Computed values

Si2O3(CO3) [Pmn21] | r²SCAN+rVV10 | mean atomic volume: 12.3 Å³/atom
B2PAs [P-4m2], +4.5% shear strain between [100] and [001] | DFT-PBEsol | lowest q = 0 optical phonon frequency ν$_{opt}$ (minus sign if imaginary): 244.8 cm⁻¹ | average lattice thermal conductivity at 300 K: 366.6 W m⁻¹ K⁻¹ | lattice thermal conductivity perpendicular to the c axis at 300 K: 395.2 W m⁻¹ K⁻¹ | lattice thermal conductivity in the c direction at 300 K: 309.5 W m⁻¹ K⁻¹ | isotropic average of the lattice thermal conductivity tensor at 300 K in the absence of isotopic disorder: 392.7 W m⁻¹ K⁻¹
sodium ruthenium nitride (Na$_4$RuN$_3$) [Cc] | DFT (r2SCAN) | energy above hull (E$_{hull}$): 0.0 meV atom⁻¹ | cohesive energy (E$_{coh}$): 3.26 eV/atom | mass density: 3.06 g/cc
LiThPdGe2 [I-4m2] | DFT (r2SCAN) | EFG tensor eigenvalue V$_{zz}$ for Ge: 7.51 ×10²¹ V/m² | η of the EFG at Ge: 0.34 | magnitude of the Ge quadrupole coupling constant: 35.6 MHz | highest zero-field quadrupole resonance frequency of the Ge nuclei: 5.87 MHz
θ-Ni$_2$Si [P6$_3$/mmc], (0001)-oriented surface, terminated by Ni over NiSi | DFT (r2SCAN) | electron work function: 4.42 eV; vs measured: Ni2Si (Pnma): work function 4.79 eV (polycrystal)
barium dysprosium zinc oxide (Ba$_5$Dy$_8$Zn$_4$O$_{21}$) [I4/m] | DFT (r2SCAN) | electron Fröhlich parameter α$_e$: 4.24 | conduction-band polaron binding energy: 266 meV | hole Fröhlich parameter α$_h$: 3.60 | polaronic binding energy of a hole: 224 meV | mean energy of the longitudinal polar phonons: 59 meV
Ti$_4$CO$_2$N [P4/mmm], 1:1 superlattice | hybrid DFT (HSE06) | calculated energy gap: 0.00 eV
Bi$_2$InS$_4$F [C2/m] | DFT (r2SCAN) | n(In 5p) per atom summed over filled states: 1.1 | occupied In 5p band center relative to the valence band maximum: -3.54 eV | n(S 3p) per atom summed over filled states: 4.6 | occupied S 3p band center relative to the valence band maximum: -1.95 eV | n(F 2p) per atom summed over filled states: 5.7 | occupied F 2p band center relative to the valence band maximum: -2.92 eV
Bi2Te3 [R-3m] | HSE06+D3 | calculated direct gap E$_g$^dir: 0.63 eV | mass density: 8.21 g/cc | energy relative to the most stable decomposition products: -64 meV atom⁻¹; vs measured: smallest direct gap 0.18 eV, density 7.809 g/cm³ (X-ray density, powder XRD)
Cu2Sn [Fd-3m] | DFT (r2SCAN) | Cu-3d N(E$_F$) per eV per Cu atom: 0.089 | Sn-5s N(E$_F$) per eV per Sn atom: 0.12 | Sn-5p N(E$_F$) per eV per Sn atom: 0.40
LiRhAl3 [Cmcm] | r²SCAN+rVV10, from the optical spectrum | ħω_p (Drude): 4.92 eV
C$_{14}$H$_{14}$O$_4$ [P2$_1$] | r²SCAN+rVV10 | electron effective mass m$_e$* along the b direction: 6.9 m_e | electron m* (∥ a): 16 m_e | effective mass of electrons along the ab-plane normal: 33 m_e